| formula | symmetry | case | functional | incompressibility [GPa] |
|---|---|---|---|---|
| Y2Ru2B2C | C2/m | - | r2SCAN | 139 |
| intermetallic MgAgGa | P-62m | - | r2SCAN | 73 |
| beryllium aluminum titanium oxide (BeAl2TiO6) | Pnma | - | r²SCAN+U | 231 |
| manganese aluminum germanide (MnAl6Ge2) | P-62m | on the lattice of MnAl6Si2 | HSE06 | 118 |
| vanadium molybdenum nitride (VMo2N3) | R32 | - | PET-OMAD-S (machine-learned potential) | 329 |
| ScIrGe | Pnma | - | r2SCAN | 166 |
| titanium vanadium oxide (TiVO3) | R3c | - | r²SCAN+U | 195 |
| intermetallic HfNb2Al4 | I4/mmm | - | r2SCAN | 139 |
| niobium molybdenum fluoride (NbMoF6) | P4/mmm | - | PET-OMat-S (machine-learned potential) | 85 |
| La2NiIrB2N2 | P-4m2 | - | r2SCAN | 179 |
| CuCd2GaSe4 | I-4 | - | PBEsol | 60 |
| intermetallic BaNi2Zn9 | I41/amd | - | r2SCAN | 82 |